r2SCAN with HSE06 band edges gives the point defect Co(Zn) in zinc selenite [#62] a (2+/1+) double donor level above the valence band of 0.36 eV, a (2+/1+) double donor level below the conduction band of 4.81 eV, a (1+/0) donor level above the valence band of 1.07 eV, a donor ionization energy (1+/0) of 4.10 eV, an acceptor ionization energy (0/1−) of 3.80 eV and a (0/1−) acceptor level below the conduction band of 1.37 eV.

hybrid DFT (HSE06) gives interstitial Li in TiF4 [Pnma] a (1+/0) donor level above the valence band of 5.93 eV and a donor ionization energy (1+/0) of 0.53 eV.